Computed values

crystal & space group & system & theory & remark & result & measured \\
\hline
Heusler DyPd2Sn & - & - & r2SCAN meta-GGA & - & states at the Fermi level 0.46 per eV per atom & - \\
Pt$_5$Pb & Cmmm & - & PET-OMat-S (machine-learned potential) & - & elastic Debye temperature 134.8 K & - \\
crystalline Ti$_3$MoN$_4$/Al$_2$O$_3$ interface & - & - & r²SCAN with HSE06 band edges & a learned potential made the glass; doubtful & hole barrier 4.874 eV & - \\
GeTe$_2$ (germanium ditelluride) & Fdd2 & +1.5% biaxial strain parallel to (001) & DFT (PBEsol) & - & calculated band gap 0.47 eV & GeTe2 (phase not stated): optical gap 0.7 eV (film, crystallised by annealing at 200 C, 100 nm thick, Tauc plot) \\
C$_{14}$H$_{14}$CdN$_2$O$_5$S$_2$ & C2/c & - & r²SCAN+rVV10 & - & volume 10.4 Å³/atom & - \\
Fe6CoIr & Cmmm & - & r2SCAN meta-GGA & - & calculated band gap with spin-orbit coupling 0.00 eV & - \\
non-crystalline Si–C (13 at.% Si and 87 at.% C, density 2.571 g/cm³) & - & - & r²SCAN+rVV10 & a learned potential made the glass; this method failed its lab check; its conductivities tend to be low & Allen-Feldman thermal conductivity at 300 K 1.52 W/(m K); thermal diffusivity at 300 K 0.798 mm²/s & - \\
Sc2Ir3Al & P63/mmc & - & r2SCAN meta-GGA & - & mean Bader basin volume (Sc) 10.6 Å³; mean Bader basin volume (Ir) 23.7 Å³; mean Bader basin volume (Al) 5.4 Å³ & - \\